PBE0@PBE gives wurtzite ZnO (space group P63mc) (+2.25% uniaxial strain along [0001]) a computed band-gap energy of 3.26 eV. Experimentally, unstrained ZnO (P63mc) has a band gap of 3.2 eV (300 K). PBE predicts that a film, in (100) orientation, of GaSn (about 11 Å thick, with lead in place of the outermost tin) has a computed band-gap energy of 0.00 eV. HSE06@PBE gives α-gallium nitride (ε_biax = -2.25% in the (0001) plane) a computed band-gap energy of 3.33 eV. Experimentally, unstrained GaN (P63mc) has a band gap of 3.4 eV (bulk). DD-r2SCANH with spin-orbit coupling gives Na3Lu4AuO8 (space group No. 166) a computed band-gap energy of 4.36 eV. GW (G0W0@PBE) predicts that cubic zinc sulfide has a computed band-gap energy of 3.24 eV. When it is measured, the band gap is 3.6 eV (sphalerite, at Γ). r2SCAN+rVV10 predicts that Zn(OH)2·H2O (space group No. 7) has a computed band-gap energy of 3.40 eV. HSE06 gives selenium (space group No. 15) a computed band-gap energy of 0.66 eV. When Se (P3121) is measured, the band gap is 1.74 eV. HSEsol predicts that ordered K0.8Na0.2AlTe2 (space group No. 1) has a computed band-gap energy of 3.02 eV.